Computed values

Q: What does rev-vdW-DF2 give for bismuth selenide (#186)?
A: The total magnetic moment is 0.00 μB/formula unit.

Task: estimate the r²SCAN+U result for YTiNbO6 (P21/c).
Answer: magnetic moment 0.00 μB per formula unit

Task: estimate the DFT (r2SCAN) result for NaLiBe$_{2}$F$_{6}$ (#96).
Answer: magnetic moment per formula unit 0.00 μB

Q: What does r²SCAN+U give for CaAgCrCl$_{6}$ (#163)?
A: The magnetic moment is 3.00 μB/formula unit.

Q: What does DFT-PBEsol give for MnCoN (Pnma) (remark: another spin order may be lower)?
A: The net magnetic moment is 2.85 μB per formula unit.

Q: What does DFT (r2SCAN) give for MnCo (#129)?
A: The magnetic moment is 0.00 μB/formula unit.

Task: estimate the DFT (r2SCAN) result for Sc$_{24}$Mg$_{8}$B$_{32}$F$_{3}$ (#156) (remark: the magnetic order is undecided).
Answer: magnetic moment 0.65 μB/formula unit

Task: estimate the r²SCAN+U result for InVF$_{3}$ (#221).
Answer: total spin moment per formula unit 0.00 μB

Q: What does r²SCAN+U give for SrCrF$_{4}$ (#140)?
A: The total magnetic moment per formula unit is 4.00 μB.

Q: What does DFT (r2SCAN) give for HfTi5Fe6 (Cmmm)?
A: The net moment per formula unit is 0.00 μB.

Task: estimate the r²SCAN+rVV10 result for MnSnF$_{6}$ (#2) (remark: not the ground state; doubtful: it relaxed to a cell whose proportions differ from the given one's by over 8%).
Answer: total magnetic moment 5.00 μB per formula unit

Task: estimate the DFT (r2SCAN) result for NiAs-type manganese selenide (#194).
Answer: net magnetic moment 0.00 μB/formula unit